Simulation summary

We ran DFT-r2SCAN on CaNiAsH (P4/nmm) and found that its density is 4.83 g/cm³, its energy above competing phases is -3 meV/atom, its cohesive energy is 3.72 eV/atom and its states at Fermi level is 0.44 per eV per atom.
We ran r2SCAN+rVV10 on trigonal TlPb₂Se₂F (#156) and found that its density is 8.47 g/cm³, its energy above competing phases is 41 meV/atom and its cohesive energy is 3.52 eV/atom.
We ran r2SCAN+U on triclinic NaTiCl₅ (#1) and found that its density is 1.91 g/cm³ and its energy above competing phases is 27 meV/atom.
When tetragonal Tl₃TaS₄ (#122) is calculated with DFT-r2SCAN, the density is 6.33 g/cm³, the energy above competing phases is 10 meV/atom and the cohesive energy is 4.06 eV/atom.
When CaTi4N5 (R-3m) is calculated with DFT-r2SCAN, the density is 4.91 g/cm³, the energy above competing phases is 12 meV/atom, the cohesive energy is 6.28 eV/atom and the states at Fermi level is 0.32 per eV per atom.
When orthorhombic Cs₂IO₄(O₂) (#65) is calculated with DFT-r2SCAN, the density is 4.87 g/cm³, the cohesive energy is 2.96 eV/atom and the states at Fermi level is 0.26 per eV per atom.
When CaNi2B2 (I4/mmm) is calculated with DFT-r2SCAN, the density is 4.83 g/cm³, the cohesive energy is 5.05 eV/atom and the states at Fermi level is 0.41 per eV per atom.
We ran DFT-r2SCAN on trigonal Ba₃In₂MoO₉ (#164) and found that its density is 6.77 g/cm³, its energy above competing phases is 8 meV/atom and its cohesive energy is 5.34 eV/atom.
We ran DFT-r2SCAN on monoclinic BeSi(PO₄)₂ (#5) and found that its density is 2.55 g/cm³, its energy above competing phases is -4 meV/atom and its cohesive energy is 5.80 eV/atom.
We ran DFT-r2SCAN on tetragonal NaNiRhAs₂ (#119) (non-spin-polarized) and found that its density is 6.49 g/cm³, its cohesive energy is 3.83 eV/atom and its states at Fermi level is 0.684 per eV per atom.
When CuAl2-type Ta₂Ni is calculated with DFT-r2SCAN, the density is 15.06 g/cm³, the energy above competing phases is -60 meV/atom, the cohesive energy is 7.11 eV/atom and the states at Fermi level is 0.85 per eV per atom.
When In2SbPo2 (P-3m1) is calculated with r2SCAN+rVV10, the density is 6.83 g/cm³, the cohesive energy is 2.80 eV/atom and the states at Fermi level is 0.009 per eV per atom.
We ran DFT-r2SCAN on tetragonal Ruddlesden–Popper La₄Ni₃O₁₀ and found that its density is 7.23 g/cm³, its energy above competing phases is 3 meV/atom, its cohesive energy is 6.10 eV/atom and its states at Fermi level is 0.09 per eV per atom. As measured, La4Ni3O10 (Fmmm) has a density of 7.16 g/cm³ (powder, 298 K, from literature cell parameters, X-ray density).
When monoclinic Sr₂CrMoO₆ (#14) is calculated with r2SCAN+U, the density is 5.77 g/cm³ and the energy above competing phases is -8 meV/atom.
We ran r2SCAN+rVV10 on TlZnF3 (Pm-3m) and found that its density is 7.88 g/cm³, its energy above competing phases is -13 meV/atom and its cohesive energy is 3.72 eV/atom.
We ran r2SCAN+rVV10 on rhombohedral Cu₂TcBr₆ (#148) and found that its density is 5.18 g/cm³, its energy above competing phases is -5 meV/atom and its cohesive energy is 3.12 eV/atom.
When hexagonal Zr₅Si₃C (#193) is calculated with DFT-PBE, the density is 5.88 g/cm³, the energy above competing phases is 19 meV/atom, the cohesive energy is 6.72 eV/atom and the states at Fermi level is 0.63 per eV per atom.
When PdSnF8 (C2/m) is calculated with rev-vdW-DF2, the density is 4.72 g/cm³ and the energy above competing phases is 49 meV/atom.
We ran vdW-DF-cx on hexagonal RaHgTeS (#186) and found that its density is 6.76 g/cm³ and its energy above competing phases is 133 meV/atom.
We ran r2SCAN+rVV10 on Sr2I3 (P63mc) and found that its density is 4.66 g/cm³, its energy above competing phases is 10 meV/atom and its cohesive energy is 3.39 eV/atom.
We ran r2SCAN+D4 on monoclinic N₂S₃O (#9) and found that its density is 1.99 g/cm³ and its energy above competing phases is 411 meV/atom.
When orthorhombic CsTlBa₂I₆ (#31) is calculated with DFT-PBE, the density is 4.24 g/cm³, the energy above competing phases is 18 meV/atom and the cohesive energy is 2.97 eV/atom.
We ran r2SCAN+rVV10 on TlFe2S3 (Cmcm) (no spin) and found that its density is 5.88 g/cm³, its cohesive energy is 3.89 eV/atom and its states at Fermi level is 0.477 per eV per atom. When TlFe2S3 (picotpaulite) is measured, the density is 5.2 g/cm³ (calculated from X-ray cell).
When Sr2ZnH6 (Fm-3m) is calculated with DFT-r2SCAN, the density is 3.87 g/cm³, the energy above competing phases is 69 meV/atom and the cohesive energy is 2.55 eV/atom.
When orthorhombic TlCdICl₂ (#62) is calculated with DFT-r2SCAN, the density is 5.62 g/cm³, the energy above competing phases is 6 meV/atom and the cohesive energy is 2.53 eV/atom.
We ran DFT-r2SCAN on tetragonal BaRh₂AsP (#107) and found that its density is 7.23 g/cm³, its energy above competing phases is 2 meV/atom, its cohesive energy is 4.86 eV/atom and its states at Fermi level is 0.66 per eV per atom.
When trigonal Hf₃OsC₂ (#164) is calculated with DFT-r2SCAN, the density is 14.52 g/cm³, the energy above competing phases is 248 meV/atom, the cohesive energy is 7.81 eV/atom and the states at Fermi level is 0.40 per eV per atom.
We ran DFT-r2SCAN on cubic BaZrO₃ and found that its density is 6.17 g/cm³ and its energy above competing phases is -69 meV/atom. Experimentally, it has a density of 6.26 g/cm³ (pycnometry).
When orthorhombic MgBeF₄ (#63) is calculated with DFT-PBE, the density is 2.70 g/cm³ and the cohesive energy is 4.99 eV/atom.
When orthorhombic GdRhAs (#62) is calculated with DFT-r2SCAN, the density is 9.87 g/cm³, the cohesive energy is 5.28 eV/atom and the states at Fermi level is 0.64 per eV per atom.
When tetragonal RaPbBr₄ (#123) is calculated with r2SCAN+rVV10, the density is 5.74 g/cm³, the energy above competing phases is 54 meV/atom and the cohesive energy is 3.51 eV/atom.
We ran r2SCAN+U on orthorhombic MgV₂O₆ (#21) and found that its density is 2.15 g/cm³.